KLiPbCl₆ (space group P312, no. 149) by r2SCAN+rVV10 shifted to the HSE06 gap => refractive index n (λ → ∞) 1.81, high-frequency dielectric constant ε_∞ 3.29, refractive index at a wavelength of 589 nm 1.90, optical birefringence (λ → ∞) 0.043, birefringence (λ = 589 nm) 0.071, Abbe coefficient 9.6
Mn₂P₂S₇ (space group C2, no. 5) by r²SCAN => average volume per atom 22.8 Å3/atom
Nb₂Cr₂C₃ (space group P4/mmm, no. 123) by PBEsol => shear modulus G 164 GPa, E 393 GPa
Pd3AgGe (space group Amm2) by r²SCAN => mass density 10.22 g/cm3, formation energy with respect to competing phases 35 meV atom⁻¹, cohesive energy 4.14 eV/atom, DOS at the Fermi level 0.27 per eV per atom
Tl₂BaSn₂Te₄ (space group C2/m, no. 12), +1.5% [010] uniaxial strain by r²SCAN => strain energy 0.999 meV atom⁻¹, uniaxial stress (+ tensile, − compressive) 0.568 GPa
Pd₂Al (space group Pnma, no. 62) by r²SCAN => ΔH_f -0.83 eV/atom
BaPdZnIn₂ (space group P4/nmm, no. 129) by r²SCAN => interband contribution to ε_2 at 3 eV 7.0, interband contribution to ε_2 at 5 eV 4.6
BaNbRuAs2 (space group I-4m2) by r²SCAN => average volume per atom 22.6 Å3/atom